{"formula": "ordered Au2Ga0.5Al0.5", "sg": "P4/mmm", "xc": "r²SCAN", "field gradient Vzz (Ga) [×10²¹ V/m²]": -1.29, "field gradient's asymmetry (Ga)": 0.00, "quadrupole coupling size (Ga) [MHz]": 5.35, "highest NQR line (Ga) [MHz]": 2.67, "field gradient Vzz (Al) [×10²¹ V/m²]": -0.51, "field gradient's asymmetry (Al)": 0.00}
{"formula": "AgBiSn2Se4", "sg": "P2/m", "xc": "r2SCAN+rVV10", "formation energy [eV per atom]": -0.36}
{"formula": "HfTiS6", "sg": "Pm", "xc": "HSE06", "electronic permittivity": 7.48, "refractive index": 2.73, "birefringence": 0.665, "reflectance below the gap": 0.216, "electronic polarisability [Å³ per formula unit]": 25.5}
{"formula": "LiV(HPO4)(PO4)", "sg": "P21", "xc": "HSE06", "sizes of the largest moments within atomic spheres (V) [μB]": 0.77}